Ni5Ag [Cmmm, orthorhombic], on the lattice of Ni5In by DFT-r2SCAN => mean distance to the closest neighbouring atom 2.485 angstrom, average of the 12 shortest interatomic distances from the Ag site 2.606 angstrom
(10-10)-oriented Sr2CaAg6 surface [P6/mmm, hexagonal], 7.1 Å film by DFT-r2SCAN => mean distance to the closest neighbouring atom 2.898 angstrom, height difference between the highest and lowest nuclei in the film 4.650 angstrom, shortest interatomic distance 2.698 angstrom
(110)-oriented La4YAu5 surface [P4/mmm, tetragonal], 7.8 Å film by DFT-r2SCAN => mean distance to the closest neighbouring atom 3.093 angstrom, height difference between the highest and lowest nuclei in the film 5.385 angstrom, shortest interatomic distance 2.918 angstrom
ordered Sr0.25Ca0.75Po [Pm-3m, cubic], +1.5% biaxial strain in the (110) plane, other dimensions held by DFT-HSE06 => mean distance to the closest neighbouring atom 3.337 angstrom, shortest Po–neighbor distance in the first coordination shell 3.337 angstrom, maximum first-shell Po–neighbour separation r_max 3.362 angstrom